Computed values

crystal; space group; theory; remark; result
Fe4C2AsSe; P-6m2; HSE06; doubtful: it relaxed to a cell whose proportions differ from the given one's by over 8%; "unit cell volume 99.77 Å³; number of atoms in the cell 8"
LiMgFeO3; Imm2; PBEsol; doubtful: it relaxed to a cell whose proportions differ from the given one's by over 8%; "unit cell volume (Z = 2) 107.4 Å³; volume per atom 8.946 Å³"
3R-MoSSe; R3m; optB88-vdW; -; "unit cell volume (hexagonal axes) 178.8 Å³; number of formula units Z 3"
CaPdH; P2_13; r2SCAN; -; "unit cell volume (12 atoms) 182.4 Å³; volume per atom 15.20 Å³"
CdGe2I6; P-31m; HSE06+D3; -; "unit cell volume 305.6 Å³; number of atoms in the cell 9"
sodium selenide (Na2Se); I4/mmm; LDA; -; "unit cell volume 147.6 Å³; number of atoms in the cell 6"
Ca2Br7Cl; P1; r2SCAN; -; "unit cell volume 312.9 Å³; number of formula units Z 1"
Mg6GeO8; Fm-3m; r2SCAN; -; unit cell volume (Z = 4) 589.8 Å³
LaAuO; P4/nmm; MACE-MPA-0+D3(BJ) (machine-learned potential); -; unit cell volume (Z = 2) 119.2 Å³
CuTlO2; R-3m; LDA; -; unit cell volume (hexagonal axes, 12 atoms) 178.9 Å³
Hg2ZnSSe2; Cmc2_1; r2SCAN; -; unit cell volume (Z = 4) 620.8 Å³
Pb3Si5; Cm; LDA; -; unit cell volume (16 atoms) 403.0 Å³